SnP2O7 (P-1), at 600 K
functional: r²SCAN
median mean free path of heat-carrying phonons: 4.7 nm
median vg of heat-carrying phonons: 3.1 km/s
median phonon lifetime (heat-carrying modes): 1.5 ps

Ti2NbAl9 intermetallic (P-3m1, #164)
functional: SCAN
density of states N(E) averaged over approximately EF ± 0.4 eV: 0.521 states/eV per atom

Fe6Ni2Pt intermetallic (C2/m, #12)
functional: r²SCAN
d(log moment)/d(log volume): 0.46
K: 191 GPa

TaNbNi6 intermetallic (Cmmm, #65)
functional: r²SCAN
volume: 12.0 A^3/atom

MnPt5Sb (P4/mmm)
functional: r²SCAN
remark: metallic, and in good metals electrons carry most of the heat
bulk/shear modulus ratio: 2.71
longitudinal wave speed cL: 4.25 km/s
transverse sound velocity: 2.12 km/s
mean acoustic wave velocity: 2.37 km/s
θ_Debye: 276 K
minimum lattice thermal conductivity: 0.72 W m-1 K-1

Er-211 (Pnma, #62)
functional: r²SCAN
C44: 63.7 GPa
C55: 98.2 GPa
C66: 58.7 GPa

CsCrP2Se6S (C2, #5)
functional: r2SCAN+rVV10
computed minimum direct band gap: 1.74 eV

Cd4Zn4SeO7 (Cm), middle pair
functional: PBE0
remark: doubtful
computed largest spacing between adjacent energy levels near the Fermi level: 0.714 eV
computed energy gap between occupied and unoccupied states: 0.714 eV

sodium silver osmium chloride Na2AgOsCl8 (P2/m, #10)
functional: r2SCAN+rVV10
electron mass parallel to the c-axis: 2.1 mₑ
electron effective mass along b: 16 mₑ
effective electron mass along a*: 42 mₑ

TiPt3Al intermetallic (C2/c, #15)
functional: r²SCAN
volume-normalized absorption cross section of a small nanosphere in water (400–700 nm): 12 μm²/μm³
volume-normalized absorption cross section of a small nanosphere in water (700–1350 nm): 4.5 μm²/μm³

Hf2RhAu3 intermetallic (P4mm, #99)
functional: r²SCAN
SC gap: 0.17 meV
relative width of the superconducting gap distribution: 130 %
superconducting London penetration depth: 74 nm
coherence length: 320 nm
renormalized Sommerfeld coefficient γ0(1 + λep): 10 mJ/(K² mol of formula units)
D(EF) including both spins: 0.44 per eV per atom

hafnium zirconium nitride Hf5Zr2N2 (C2/m, #12)
functional: r²SCAN
computed electronic band gap: 0.00 eV

Ti2Nb2Co intermetallic (I4/mmm, #139)
functional: r²SCAN
imaginary dielectric function ε2 (interband only) at 3 eV: 18
imaginary dielectric function ε2 (interband only) at 5 eV: 11

MgTi2O2(PO4)2 (P2_1/c, #14), antisite magnesium on the titanium sublattice, in the growth that favours it most
functional: r2SCAN with HSE06 band edges
formation energy (EF = Eg/2): 1.87 eV

BaAgSeF (P4/nmm), Nd on Ag's site
functional: r2SCAN with HSE06 band edges
number of unpaired non-4f electrons (q = +2): 0.00
number of unpaired non-4f electrons (q = +1): 1
number of unpaired non-4f electrons (q = 0): 0.00

Hf6MoPd intermetallic (I4/mmm, #139)
functional: r²SCAN
N(EF): 1.12 per eV per atom